First-principles data

With DFT (PBEsol), we obtain for a neutral In antisite on the Al site (site 2 of 2) in In2Ga3Al2Sb7 (Imm2, #44) (28-atom simulation cell, with respect to the elemental phases) a defect formation energy of 0.12 eV.
With PET-OMAD-S (machine-learned potential), we obtain for a neutral Nb vacancy (site 1 of 2) in Ta4Nb2TiC7 (Cm) (42-atom cell, from the pure elements) a defect formation energy of 4.37 eV.
Calculations on a neutral Al-site vacancy (site 1 of 3) in Ga2Al3P4As (Imm2, #44) (30-atom simulation cell, with respect to the elemental phases) with PBEsol+D3(BJ) (remark: doubtful: it includes the strain energy of another functional's geometry) yield a defect formation energy of 4.55 eV.
With DFT (PBEsol), we obtain for a neutral Ru-site vacancy in RuNiCu2Al4 (Amm2, #38) (32-atom simulation cell, with respect to the elemental phases) a defect formation energy of 1.48 eV.
Calculations on a neutral La-site vacancy in LaPd2Ga (Pnma, #62) (in the lanthanum-rich limit) with DFT (r2SCAN) yield a defect formation energy of 3.49 eV.
With hybrid DFT (HSE06), we obtain for a neutral O vacancy (site 4 of 4) in HFeO2 (P1) (32-atom cell, from the pure elements) (remark: doubtful: it includes the strain energy of another functional's geometry) a defect formation energy of 3.93 eV.
Calculations on neutral interstitial O in Hf3GeO8 (P2/m, #10) (24-atom simulation cell, with respect to the elemental phases) with DFT (r2SCAN) yield a defect formation energy of 1.29 eV.
With DFT-LDA, we obtain for a neutral La vacancy in La2RhPtP2 (P3m1) (54-atom cell, from the pure elements) (remark: doubtful: it includes the strain energy of another functional's geometry) a defect formation energy of 5.46 eV.
Calculations on a neutral Sc interstitial in Sc2Pt4AlSi3 (P-4m2) (40-atom cell, from the pure elements) with MS-PBEl (remark: doubtful: it includes the strain energy of another functional's geometry) yield a defect formation energy of 2.78 eV.
Calculations on a neutral O-site vacancy in wolframite-type GaNbO4 (4g (0.27, 0.39, 0.42), oxygen-rich growth) with DFT (r2SCAN) yield a defect formation energy of 5.33 eV.
With DFT (r2SCAN), we obtain for a neutral Ru-site vacancy in NbRu2Fe (P4/mmm, #123) (32-atom simulation cell, with respect to the elemental phases) a defect formation energy of 2.01 eV.
With hybrid DFT (HSE06), we obtain for a neutral W vacancy in NbW2Mo8 (C2/m) (33-atom cell, from the pure elements) (remark: doubtful: it includes the strain energy of another functional's geometry) a defect formation energy of 4.29 eV.
With DFT (r2SCAN), we obtain for a neutral Nb vacancy in Ta2Nb2VN5 (P-6m2) (40-atom cell, from the pure elements) a defect formation energy of 3.99 eV.
With hybrid DFT (HSE06), we obtain for a neutral Ca-site vacancy in Ca2Au3Zn4Sn (P-4m2, #115) (30-atom simulation cell, with respect to the elemental phases) (remark: doubtful: it includes the strain energy of another functional's geometry) a defect formation energy of 2.89 eV.
With PET-OMat-S (machine-learned potential), we obtain for a neutral Ge antisite on the Mo site (site 2 of 3) in Nb6Mo5Ge (C2/m, #12) (24-atom simulation cell, with respect to the elemental phases) a defect formation energy of 0.20 eV.
Calculations on a neutral H-site vacancy in CsH (P-6m2, #187) (cesium-rich, 36 atoms/cell) with hybrid DFT (HSE06) (remark: doubtful: it includes the strain energy of another functional's geometry) yield a defect formation energy of 0.51 eV.
Calculations on a neutral Se-on-Te antisite (site 1 of 2) in Nb2SSeTe2 (P3m1) (24-atom cell, from the pure elements) with MACE-MPA-0 (machine-learned potential) (remark: doubtful: it includes the strain energy of another functional's geometry) yield a defect formation energy of -0.48 eV.
Calculations on a neutral Mo-site vacancy in Ta12MoO33 (C2, #5) (in the molybdenum-rich limit) with DFT (r2SCAN) yield a defect formation energy of 12.03 eV.
Calculations on a neutral As-site vacancy in SrBeAsH (P3m1, #156) (36-atom simulation cell, with respect to the elemental phases) with hybrid DFT (HSE06) (remark: doubtful: it includes the strain energy of another functional's geometry) yield a defect formation energy of 4.80 eV.
With N12, we obtain for a neutral Cu vacancy (site 2 of 5) in NiCu7 (P2/m) (32-atom cell, Ni-rich) (remark: doubtful: it includes the strain energy of another functional's geometry) a defect formation energy of 1.32 eV.
With DFT (r2SCAN), we obtain for a neutral Te-site vacancy (site 5 of 5) in Cd2Zn3Te5 (Cm, #8) (30-atom simulation cell, with respect to the elemental phases) a defect formation energy of 2.67 eV.
Calculations on a neutral Cu vacancy in YCu6O8Cl (Fm-3m) (32-atom cell, from the pure elements) with MACE-MPA-0 (machine-learned potential) yield a defect formation energy of 2.36 eV.
With hybrid DFT (HSE06), we obtain for a neutral B-site vacancy in Ti3Co5B2 (P4/mbm, #127) (40-atom simulation cell, with respect to the elemental phases) (remark: doubtful: it includes the strain energy of another functional's geometry) a defect formation energy of 1.76 eV.
With optB86b-vdW, we obtain for a neutral Mo antisite on the Te site in Mo2S3Te (C2/m, #12) (24-atom simulation cell, with respect to the elemental phases) (remark: doubtful: it includes the strain energy of another functional's geometry) a defect formation energy of 4.25 eV.
Calculations on a neutral In antisite on the Cu site (site 2 of 2) in Cu6Zn6In (C2/m, #12) (26-atom simulation cell, with respect to the elemental phases) with rev-vdW-DF2 (remark: doubtful: it includes the strain energy of another functional's geometry) yield a defect formation energy of 1.56 eV.
With DFT (PBEsol), we obtain for neutral interstitial B in TiIr2Ga (I4/mmm, #139) (32-atom simulation cell, with respect to the elemental phases) a defect formation energy of 1.67 eV.
With DFT (PBEsol), we obtain for a neutral Mg-site vacancy in MgPb3S3Se (P1, #1) (32-atom simulation cell, with respect to the elemental phases) a defect formation energy of 3.70 eV.
With OFR2, we obtain for a neutral Ca antisite on the La site in CaLaTi2O6 (R32, #155) (40-atom simulation cell, with respect to the elemental phases) (remark: doubtful: it includes the strain energy of another functional's geometry) a defect formation energy of 0.56 eV.
Calculations on neutral interstitial Hf in HfNi2Si3 (C2/m, #12) (48-atom simulation cell, with respect to the elemental phases) with vdW-DF3-opt2 (remark: doubtful: it includes the strain energy of another functional's geometry) yield a defect formation energy of 3.67 eV.
Calculations on a neutral Ge-site vacancy (4-fold site) in MgLa2Ni4Ge3 (P-4m2, #115) (30-atom simulation cell, with respect to the elemental phases) with DFT (r2SCAN) yield a defect formation energy of 3.31 eV.
With DFT-LDA, we obtain for neutral interstitial Sb in LaNiSb2 (P4/nmm, #129) (32-atom simulation cell, with respect to the elemental phases) (remark: doubtful: it includes the strain energy of another functional's geometry) a defect formation energy of 1.49 eV.
With mBEEF, we obtain for a neutral Ca antisite on the Y site in CaYAgCu (F-43m, #216) (32-atom simulation cell, with respect to the elemental phases) (remark: doubtful: it includes the strain energy of another functional's geometry) a defect formation energy of 0.18 eV.